DFT results

Compound; Space group; Functional; Remark; E_f [eV per atom]
Se2 Y5 Zn2; #64; DFT-r2SCAN; -; -1.02
Cu14 Ga1 Mg1; #38; DFT-r2SCAN; -; -0.01
Ga1 Ru2 Zr1; #123; DFT-r2SCAN; -; -0.60
CoPdNi2; R-3m; DFT-HSE06; doubtful: the cell isn't fully relaxed; -0.09
La3 O6 Y1; #206; DFT-HSE06; -; -3.56
Rh1 Si2 Ti2; #12; DFT-r2SCAN; -; -0.88
Cu2 Mn1 Te4 Tl1; #121; r2SCAN+rVV10; -; -0.21
plutonium diboride; #191; DFT-r2SCAN; -; -0.48
Ag3 Sb1 Te4; #12; PET-MAD-S 1.6 (machine-learned potential); -; -0.07
B20 iron germanide; #198; PBE0; -; 0.12
Be3 Mg2 S4 Se1; #44; PET-OMAD-S (machine-learned potential); -; -1.11
Cd2 Ge1 P4 Si1; #82; DFT-r2SCAN; -; -0.23
Ga4 Se7 Sn1; #7; B3LYP; -; -0.69
BiSeBr; R3m; SOGGA; doubtful: it includes the strain energy of another functional's geometry; -0.60
ZrV2; P63/mmc; DFT-r2SCAN; -; 0.05
ordered Si₀.₅Ge₀.₃₇₅Sn₀.₁₂₅; #156; TM; -; 0.08
Ni2 Sc1 Te3; #11; r2SCAN+rVV10; -; -0.60
Sc1 Se4 Sn1 Tl2; #10; r2SCAN+rVV10; -; -0.95
Pt4 Sn1 U1; #216; DFT-r2SCAN; -; -0.62
H2 Lu2 S1 Se1; #164; DFT-r2SCAN; -; -1.60
Au2 Bi1 Sb3; #148; r2SCAN+rVV10; -; -0.04
Ba6Au2NS; P21/c; r2SCAN+rVV10; -; -0.93
Al1 Zn1 Zr2; #123; SOGGA; -; -0.37
B2 Co2 La3 N3; #139; DFT-r2SCAN; -; -1.08